According to GGA-PBEsol, Mo5ReSi2 (P4mm) has a total spin moment of 0.00 μB per formula unit. At the v2-sregTM level, Ni5Pd (P-62m, No. 189) (remark: another spin order may be lower) shows a magnetic moment of 3.66 μB/formula unit. At the LDA level, Ta2W5 (R-3m) shows a magnetic moment of 0.00 μB per formula unit. At the r²SCAN level, In2Ag5Cu (P4/mmm, No. 123) shows a magnetic moment per formula unit of 0.00 μB. According to r²SCAN, Ti2DyLiO6 (Pmc21, No. 26) (remark: 4f moments left out) has a total magnetic moment per formula unit of 0.00 μB. According to r2SCAN+rVV10, Li5SbTe (I41md, No. 109) has a net magnetic moment of 0.00 μB/formula unit. According to r2SCAN+rVV10, Al2Li2SeSCl4 (Cc, No. 9) has a magnetic moment per formula unit of 0.00 μB. According to r2SCAN+rVV10, NbLi4Se2Cl3 (R-3m, No. 166) has a total spin moment of 0.00 μB/formula unit. At the r²SCAN level, Ti3O3N (Pm-3m, No. 221) shows a net moment per formula unit of 0.00 μB. At the r²SCAN level, Pb3Pt2 (P63/mmc, No. 194) shows a total magnetic moment of 0.00 μB/formula unit. According to vdW-DF-cx, Nb2RuCo (P4/mmm) has a magnetic moment per formula unit of 0.00 μB. At the LDA level, AlCo2Si (Fm-3m, No. 225) shows a magnetic moment per formula unit of 0.88 μB.